Computed values

NaGaSi7 (C2/m) by r2SCAN meta-GGA → net moment per formula unit 0.00 μB
TlAgMg23Cd7O32 (Cm) by r²SCANh → net moment per formula unit 0.00 μB
LaBiO4 (C2/c) by HSE06 hybrid DFT → total spin moment per formula unit 0.00 μB
Mo7Sb8Se14 (#143) by r2SCAN meta-GGA → net magnetic moment 0.00 μB/formula unit
AuCs2F6In (#225) by r2SCAN meta-GGA → net moment per formula unit 0.00 μB
CsF6MnV (#149) by HSE06 hybrid DFT (remark: another spin order may be lower) → total spin moment 7.00 μB per formula unit
NiAg (P-6m2) by LDA (VWN) (remark: doubtful) → magnetic moment 0.18 μB/formula unit
CNi3Sm5 (#63) by r2SCAN meta-GGA (remark: 4f moments left out; the magnetic order is undecided) → net moment 0.12 μB/formula unit
In3Ir6S4Sb (#10) by HSE06 hybrid DFT → total magnetic moment 0.00 μB per formula unit
Au3Cl3F4 (#2) by r²SCAN+rVV10 → total magnetic moment per formula unit 0.00 μB
SSeV (#74) by DFT (PBEsol) → total magnetic moment per formula unit 0.2 μB
Ag2NiO2Se2Sr2 (#139) by r2SCAN meta-GGA → magnetic moment 0.00 μB/formula unit
Ba16Co15O48Pb (#2) by r²SCAN+U (remark: the magnetic order is undecided) → net magnetic moment 3.00 μB per formula unit
Zn3Be2Te5 (C2) by HSE06 hybrid DFT → net magnetic moment 0.00 μB per formula unit
Cl3CrK (#14) by r²SCAN+U+rVV10 → total magnetic moment 0.00 μB per formula unit
Fe2O6RuSb (#146) by r2SCAN meta-GGA (remark: doubtful; another spin order may be lower) → net moment per formula unit 0.99 μB
ScAlN2 (P3m1) by r2SCAN meta-GGA → magnetic moment 0.00 μB/formula unit
Nb3Te6Ti (#182) by r²SCAN+rVV10 → magnetic moment per formula unit 1.08 μB
AsCe2N (#156) by DFT (PBE) (remark: another spin order may be lower) → total magnetic moment 2.00 μB/formula unit
CdEu2P2 (#36) by PBE+U → magnetic moment 14.0 μB per formula unit
RhTe2 (#205) by r2SCAN meta-GGA → total magnetic moment 0.00 μB/formula unit
Ga4Mn (#229) by B3LYP → magnetic moment per formula unit 0.08 μB
Cu2Ge2Lu (#139) by r2SCAN meta-GGA → total spin moment per formula unit 0.00 μB
F6GaKRb2 (#146) by r2SCAN meta-GGA → M_tot per f.u. 0.00 μ_B
Co4PdPtNi8 (P2/m) by r2SCAN meta-GGA (remark: another spin order may be lower) → net magnetic moment 13.92 μB/formula unit
Ba2O6PbTi (#26) by r2SCAN meta-GGA → total spin moment 0.00 μB per formula unit
InSbSn (#156) by r²SCAN+rVV10 → total spin moment 0.00 μB per formula unit
CsLuPoTe (I212121) by HSEsol → magnetic moment 0.00 μB/formula unit
AuLaZn (#62) by r2SCAN meta-GGA → M_tot per f.u. 0.00 μ_B
InPo2Tl (#140) by r²SCAN+rVV10 → magnetic moment per formula unit 0.00 μB
InNi4Y (#216) by r2SCAN meta-GGA → total spin moment 0.00 μB per formula unit
Mn6NiAl (Pm-3) by r2SCAN meta-GGA (remark: another spin order may be lower) → total spin moment per formula unit 22.53 μB